Simulation summary

We ran DFT (r2SCAN) on Mg₃Cd₅SbN [P3m1] and found that its volume of the conventional unit cell (Z = 8) is 1529 Å³.
We ran DFT (PBE) on Pb₂TiRuO₆ [P4/mmm] and found that its volume of the conventional unit cell is 125.2 Å³ and its number of formula units Z is 1.
When Zr₃CP [Cmcm] is calculated with PET-OMAD-S (machine-learned potential), the volume of the conventional unit cell (20 atoms) is 323.2 Å³.
When ordered GaP₀.₆₂₅As₀.₃₇₅ [Pm] is calculated with GFN1-xTB (tight binding), the volume of the conventional unit cell is 368.1 Å³ and the number of atoms in the cell is 16.
When SrLaPt₂As₂ [P3̄m1] is calculated with vdW-DF3-opt2, the volume of the conventional unit cell is 137.8 Å³ and the number of atoms in the cell is 6.
When Ag₄Cu₂Sn₂SOTe₆ [Cm] is calculated with MACE-MPA-0 (machine-learned potential), the volume of the conventional unit cell is 896.4 Å³, the number of atoms in the cell is 32 and the volume per atom is 28.01 Å³.
When CsHgIn₆ [P4/mmm] is calculated with DFT (r2SCAN), the volume of the conventional unit cell is 244.9 Å³ and the number of formula units Z is 1.
We ran DFT (r2SCAN) on Ti2MnNiPt2Al2 [P-4m2] and found that its volume of the conventional unit cell (Z = 1) is 110.0 Å³.
When ThAl2 [Fd-3m] is calculated with DFT (r2SCAN), the volume of the conventional unit cell (24 atoms) is 519.1 Å³.
We ran PET-OMat-S (machine-learned potential) on C₃Ge₂Si [P3m1] and found that its volume of the conventional unit cell (Z = 1) is 69.59 Å³.
When BaPtBiO₆ [P3̄1m] is calculated with DFT (r2SCAN), the volume of the conventional unit cell (18 atoms) is 294.5 Å³.
When ScCo₃B₂ [P6/mmm] is calculated with PET-OMat-S (machine-learned potential), the volume of the conventional unit cell (6 atoms) is 61.44 Å³.
We ran PET-OMAD-S (machine-learned potential) on ReSb₄ [P1̄] and found that its volume of the conventional unit cell (Z = 2) is 259.9 Å³ and its volume per atom is 25.99 Å³.
When Sr₂HfTiO₆ [P4/mmm] is calculated with PET-OMat-S (machine-learned potential), the volume of the conventional unit cell is 132.2 Å³ and the number of formula units Z is 1.
We ran hybrid DFT (HSE06) on LaZnSi [I41md] and found that its volume of the conventional unit cell is 270.9 Å³ and its number of formula units Z is 4.
When hexagonal-diamond germanium [P6₃/mmc] is calculated with DFT (PBE), the volume of the conventional unit cell (4 atoms) is 95.57 Å³.
When ZrMo₂Mn [F4̄3m] is calculated with DFT (PBEsol), the volume of the conventional unit cell (16 atoms) is 244.5 Å³.
When zinc hexafluorotitanate [Fm3̄m] is calculated with SevenNet-0 (machine-learned potential), the volume of the conventional unit cell (32 atoms) is 487.2 Å³ and the volume per atom is 15.23 Å³.
We ran SevenNet-0+D3(BJ) (machine-learned potential) on AsPO₂F₂ [P1] and found that its volume of the conventional unit cell (6 atoms) is 96.19 Å³.
We ran MACE-MPA-0 (machine-learned potential) on NaFeP [P4/nmm] and found that its volume of the conventional unit cell (6 atoms) is 96.85 Å³.
We ran rev-vdW-DF2 on Hf₂ZrSnTe₆S₂ [P2/m] and found that its volume of the conventional unit cell (Z = 1) is 354.2 Å³.
We ran r2SCAN+rVV10 on technetium tetrachloride [P2/c] and found that its volume of the conventional unit cell (10 atoms) is 243.3 Å³.
We ran DFT (r2SCAN) on ZrNbAl [Amm2] and found that its volume of the conventional unit cell is 1119 Å³ and its number of atoms in the cell is 60.
We ran SevenNet-l3i5 (machine-learned potential) on Ga₃Sb₂As [I4̄m2] and found that its volume of the conventional unit cell is 329.4 Å³ and its number of formula units Z is 2.